{"compound": "orthorhombic HfVW", "space_group": "Imma", "method": "DFT (r2SCAN)", "occupation n_5d per Hf atom": 3.0, "centroid of the occupied Hf 5d PDOS (EF = 0) [eV]": -1.35, "occupation n_3d per V atom": 3.9, "centroid of the occupied V 3d PDOS (EF = 0) [eV]": -1.13, "occupation n_5d per W atom": 5.1, "centroid of the occupied W 5d PDOS (EF = 0) [eV]": -1.89}
{"compound": "rhombohedral CsBiSTe", "space_group": "R3m", "method": "GAM", "volume per atom [A^3/atom]": 38.4}
{"compound": "orthorhombic Hf3TaGa2", "space_group": "Fmm2", "method": "DFT (r2SCAN)", "wavelength of the dip in R(λ) [nm]": 510, "reflectance at the local minimum of the reflection spectrum [%]": 44}
{"compound": "triclinic C16H18Cu3N2O18P4", "space_group": "P-1", "method": "r2SCAN+rVV10", "bulk modulus [GPa]": 30}
{"compound": "orthorhombic SrMgF4", "space_group": "Cmc2_1", "system": "Li_{Mg}, defect formation energy minimized over growth conditions", "method": "r2SCAN with HSE06 band edges", "remark": "further charges may be stable", "formation energy (EF = Eg/2) [eV]": -1.03}
{"compound": "tetragonal CaMgAgSn2", "space_group": "I-4m2", "method": "DFT (r2SCAN)", "ħω_p [eV]": 4.36, "root-mean-square Fermi velocity [×10⁵ m/s]": 9.51, "product of resistivity and mean free path [×10⁻¹⁶ Ω m²]": 25.4, "plasma frequency along the direction where it is lowest [eV]": 3.61, "ħω_p (max) [eV]": 4.69, "product of resistivity and electron mean free path along the most favourable axis [×10⁻¹⁶ Ω m²]": 22.6}
{"compound": "monoclinic In2Se5", "space_group": "Cc", "method": "r2SCAN and r2SCAN+rVV10", "largest electro-optic tensor element rij [pm/V]": 9.53, "maximum n³r [pm/V]": 220, "highest n³r normalized by the relative permittivity in the field direction [pm/V]": 15.3}
{"compound": "hexagonal La2Mg6Ag3", "space_group": "P-62m", "method": "DFT (r2SCAN)", "resistivity–mean free path product along the worst axis [×10⁻¹⁶ Ω m²]": 23.1, "transport spin polarization [%]": -4}